First-principles data

| Formula | Space group | Functional | Remark | Result |
|---|---|---|---|---|
| ε-In2S3 | - | LDA | - | conventional cell volume (hexagonal axes) 651.5 Å³; number of formula units Z 6; volume per atom 21.72 Å³ |
| BaPt2O6 | P-31m | r2SCAN+rVV10 | - | conventional cell volume 136.1 Å³; number of formula units Z 1 |
| Ge2B2O7 | P-1 | r²SCAN | - | conventional cell volume 99.11 Å³; number of formula units Z 1 |
| Ag2Cd5In4Se12 | P2_1 | r2SCAN+rVV10 | - | conventional cell volume (46 atoms) 1302 Å³ |
| CaLa3In8 | R3m | r²SCAN | - | conventional cell volume (hexagonal axes) 979.6 Å³; number of formula units Z 3 |
| FrKMnF5 | Pmmm | PBEsol | - | conventional cell volume (Z = 1) 156.2 Å³ |
| GaAl2As3 | P3m1 | PBE+D3(BJ) | - | conventional cell volume 137.0 Å³; number of formula units Z 1; volume per atom 22.84 Å³ |
| Ba3SrSn4O12 | Pmm2 | rigid-ion Morse (force field) | doubtful | conventional cell volume (20 atoms) 278.0 Å³ |
| LiGa2AsTe2 | Cmc2_1 | r2SCAN+rVV10 | - | conventional cell volume (Z = 4) 642.2 Å³ |
| BaInSn | P6_3/mmc | r²SCAN | - | conventional cell volume 420.7 Å³; number of formula units Z 4 |
| Heusler Ni2MnSb | Fm-3m | r2SCAN+rVV10 | - | conventional cell volume (Z = 4) 216.5 Å³ |
| W | - | WC | - | conventional cell volume (2 atoms) 31.57 Å³ |
| Ga4P3N | P63mc | PBEsol | - | conventional cell volume 281.3 Å³; number of formula units Z 2 |
| Ti3Co2Si3 | Cmcm | r²SCAN | - | conventional cell volume 429.7 Å³; number of atoms in the cell 32 |
| BaTaO3 | Pm-3m | r²SCAN | - | conventional cell volume 68.69 Å³; number of formula units Z 1 |
| Zn3MnS4 | P-4m2 | r²SCAN | - | conventional cell volume (Z = 1) 159.9 Å³ |
| CaLaRh4Ge4 | P4/mmm | HSEsol | - | conventional cell volume 176.5 Å³; number of atoms in the cell 10 |
| PdCu3Ga8 | Pm-3m | r²SCAN | - | conventional cell volume 194.4 Å³; number of atoms in the cell 12 |
| Si3GeO8 | C2 | MACE-MPA-0+D3(BJ) (machine-learned potential) | - | conventional cell volume 342.0 Å³; number of atoms in the cell 24 |
| K3YNb2O8 | P-3m1 | r2SCAN+D3(BJ)-ATM | - | conventional cell volume (Z = 1) 241.6 Å³; volume per atom 17.26 Å³ |
| Th5Sn4 | P6_3/mcm | r2SCAN+rVV10 | - | conventional cell volume (18 atoms) 531.4 Å³ |
| MgCu2SnSeTe3 | Cm | PET-MAD-S 1.6+D3(BJ) (machine-learned potential) | - | conventional cell volume 446.2 Å³; number of formula units Z 2 |
| ZrIrAl | P-62m | r2SCAN+SOC | - | conventional cell volume 156.0 Å³; number of formula units Z 3 |
| CsCaHClF | Pmmm | HISS | - | conventional cell volume (5 atoms) 120.2 Å³; volume per atom 24.04 Å³ |